Simulation summary

Compound	Symmetry	experiment	Theory	Result
K2Zn3AlF12	R-3m	-	r2SCAN meta-GGA	E_above_hull 22 meV atom⁻¹; cohesive energy 3.99 eV atom⁻¹; electronic density of states at the Fermi level N(E$_F$) 0.10 per eV per atom; bare electronic specific heat coefficient γ 4.3 mJ/(mol K²); crystal density 3.39 g/cm3
TaNi$_{15}$Zn$_4$ intermetallic	P4/mmm, tetragonal	-	r2SCAN meta-GGA	E_above_hull 16 meV atom⁻¹; cohesive energy 4.35 eV atom⁻¹; electronic density of states at the Fermi level N(E$_F$) 0.55 per eV per atom; bare electronic specific heat coefficient γ 26.2 mJ/(mol K²); crystal density 9.80 g/cm3; DFT+SOC formation energy -0.169 eV atom⁻¹
YTh$_3$P$_4$ (yttrium thorium phosphide)	Pm$\bar{3}$m, cubic	-	r2SCAN meta-GGA	E_above_hull 6 meV atom⁻¹; cohesive energy 6.21 eV atom⁻¹; electronic density of states at the Fermi level N(E$_F$) 0.45 per eV per atom; bare electronic specific heat coefficient γ 8.56 mJ/(mol K²); crystal density 7.61 g/cm3; DFT+SOC formation energy -1.773 eV atom⁻¹
Ti$_2$O (dititanium oxide)	Pnnm, orthorhombic	Ti2O (hexagonal, P-3m1): density 5 g/cm³ (X-ray density)	r2SCAN meta-GGA	E_above_hull 0.0 meV atom⁻¹; cohesive energy 6.06 eV atom⁻¹; electronic density of states at the Fermi level N(E$_F$) 0.36 per eV per atom; bare electronic specific heat coefficient γ 2.58 mJ/(mol K²); crystal density 5.12 g/cm3
LiCu2Ge	Fm-3m	-	r2SCAN meta-GGA	E_above_hull 16 meV atom⁻¹; cohesive energy 3.48 eV atom⁻¹; electronic density of states at the Fermi level N(E$_F$) 0.23 per eV per atom; bare electronic specific heat coefficient γ 2.12 mJ/(mol K²); crystal density 6.91 g/cm3
Ca$_2$LaAg$_2$ intermetallic	P4/mbm, tetragonal	-	r2SCAN meta-GGA	E_above_hull 36 meV atom⁻¹; cohesive energy 2.99 eV atom⁻¹; electronic density of states at the Fermi level N(E$_F$) 0.65 per eV per atom; bare electronic specific heat coefficient γ 7.70 mJ/(mol K²); crystal density 4.91 g/cm3
SrCoNi intermetallic	Imma, orthorhombic	-	r2SCAN meta-GGA	E_above_hull 296 meV atom⁻¹; cohesive energy 3.46 eV atom⁻¹; electronic density of states at the Fermi level N(E$_F$) 0.55 per eV per atom; bare electronic specific heat coefficient γ 3.87 mJ/(mol K²); crystal density 6.54 g/cm3
Sr3RhIn3Ge2	P-62m	-	r2SCAN meta-GGA	E_above_hull 99 meV atom⁻¹; cohesive energy 3.47 eV atom⁻¹; electronic density of states at the Fermi level N(E$_F$) 0.68 per eV per atom; bare electronic specific heat coefficient γ 14.49 mJ/(mol K²); crystal density 6.28 g/cm3